Calculated properties

At the r²SCAN level, Ti2CrNi [P4/mmm] shows an interband ε2 at 0.5 eV of 51, an interband ε2 at 0.75 eV of 39, an interband ε2 at 1 eV of 34, an interband ε2 at 1.25 eV of 30, an interband ε2 at 1.5 eV of 24 and an interband ε2 at 2 eV of 18.

According to r²SCAN, Sr3MgNb2O9 [P-3m1] has an elastic modulus c11 of 273 GPa, an elastic modulus c12 of 89.7 GPa, an elastic modulus c13 of 88.1 GPa, an elastic modulus c33 of 278 GPa, an elastic modulus c44 of 86.9 GPa and an elastic modulus c14 of 2.6 GPa.

According to r²SCAN, CsAcNb2O7 [P4/mmm] has a Vzz(Cs) of 2.06 ×10²¹ V/m², a Cs-site field-gradient asymmetry parameter of 0.00, a Cs quadrupolar coupling magnitude of 0.171 MHz, a highest nuclear quadrupole resonance frequency of cesium of 0.037 MHz, a Vzz(Ac) of 8.40 ×10²¹ V/m² and an Ac-site field-gradient asymmetry parameter of 0.00.

At the r2SCAN + spin-orbit coupling level, mobile electrons in KPrO2 [R-3m] shows a thermopower S with 1e+18 carriers/cm³ at 300 K of -552 μV K⁻¹, a thermopower S with 1e+19 carriers/cm³ at 300 K of -355 μV K⁻¹, a thermopower S with 1e+20 carriers/cm³ at 300 K of -169 μV K⁻¹ and a thermopower S with 1e+21 carriers/cm³ at 300 K of -47 μV K⁻¹.

At the r²SCAN level, KHgPd2F8 [P-1] shows an ωp of 0.49 eV, an RMS Fermi velocity of 0.96 ×10⁵ m/s, a ρ0 × λ of 214 ×10⁻¹⁶ Ω m², a minimum unscreened plasma frequency of 0.06 eV, a maximum plasma frequency of 0.81 eV and a ρλ along the most favorable axis of 79.2 ×10⁻¹⁶ Ω m².

At the GGA-PBEsol level, CeCuSi [P63/mmc] shows a transverse wave speed cT in a polycrystalline solid of 2.790 km/s and a Debye characteristic temperature from elastic data of 346.0 K.

According to r²SCAN, the 193Ir Mössbauer spectrum of La6Ir3In [P21/m] has a mean isomer shift δ with respect to metallic iridium of 3.48 mm/s.

According to r²SCAN, the (001) facet of K3CaHP2O8 [C2/m] has a surface IP of 5.01 eV.

At the GGA-PBEsol level, NbWSi [Pnma] shows a computed band-gap energy of 0.00 eV.

According to r²SCAN, Sr3Rh4Pb13 [Pm-3n] has a wavelength of the reflectance dip of 430 nm and a reflectance at the dip of 54 %.

According to r2SCAN + spin-orbit coupling, valence-band holes in Na3AlP2 [Ibam] has a thermopower S with 1e+18 carriers/cm³ at 900 K of 790 μV K⁻¹, a thermopower S with 1e+19 carriers/cm³ at 900 K of 592 μV K⁻¹, a thermopower S with 1e+20 carriers/cm³ at 900 K of 393 μV K⁻¹ and a thermopower S with 1e+21 carriers/cm³ at 900 K of 195 μV K⁻¹.

According to GW (G0W0 from r2SCAN), Na2BO2(OH) [Pnma] has a computed smallest direct band-gap energy Eg,dir of 7.63 eV, a spectral weight of the quasiparticle peak at the VBM of 0.81 and a renormalisation factor Z at the conduction-band minimum of 0.88.

According to PBEsol+D3(BJ), cubic Cu3N (+2.25% biaxial strain in the (001) plane, other dimensions held) has a lowest zone-centre optic mode frequency (negative when imaginary) of 34.02 cm-1.

According to DD-RSH-CAM, Ge on La's site in LaGeBO5 [P31] has a (+1/-1) defect level above the top of the valence band of 3.21 eV and a (+1/-1) defect level below the bottom of the conduction band of 4.72 eV.

According to r²SCAN, Ca3AlO [Pm-3m] has a volume of 22.4 Å³ per atom.

According to r2SCAN+rVV10, ZnAs2Te [R3m] (remark: doubtful: it includes the strain energy of another functional's geometry) has a formation enthalpy of -0.11 eV per atom.

At the r²SCAN level, Y4TeS3 [P63/mmc] shows a n(Y 4d) per atom summed over filled states of 2.2, a n(Te 5s) per atom summed over filled states of 1.6, an occupied Te 5s band centre relative to EF of -12.45 eV, a n(Te 5p) per atom summed over filled states of 4.5, an occupied Te 5p band centre relative to EF of -4.06 eV and a n(S 3p) per atom summed over filled states of 4.6.

According to r²SCAN, CuAu [Imma] has a Fermi-level density of states of 0.26 per eV per atom.

According to G0W0 from r2SCAN, TiSi2O6 [C2/c] (start: r²SCAN) has a minimum over k of Ec(k) − Ev(k) in r2SCAN-based G0W0 of 6.37 eV and a smallest vertical gap minus band gap by single-shot GW on r2SCAN orbitals of 0.03 eV.

According to r²SCAN, K2LuIrO6 [Fm-3m] has a Vzz(K) of -0.03 ×10²¹ V/m², a Vzz(Lu) of -0.05 ×10²¹ V/m², a Lu-site field-gradient asymmetry parameter of 0.00, a Lu quadrupolar coupling magnitude of 4.35 MHz, a highest nuclear quadrupole resonance frequency of lutetium of 0.932 MHz and a Vzz(O) of 6.60 ×10²¹ V/m².

At the r²SCAN level, MgNi6In6 [Immm] shows a Ni-3d N(EF) per eV per Ni atom of 0.46, an In-5s N(EF) per eV per In atom of 0.065 and an In-5p N(EF) per eV per In atom of 0.30.

According to r²SCAN, Sc12RuIn3 [P4/mmm] has a magnetic moment on the ruthenium atom of -0.17 Bohr magnetons.

At the LDA level, MnAuNiAl [Pmmm] (remark: not the ground state; without LO-TO splitting) shows a highest-frequency Γ mode without LO–TO splitting of 332 cm-1.

According to LDA, V2MoGe6 [C222] has a DOS within ~0.2 eV of EF of 0.529 states/eV per atom.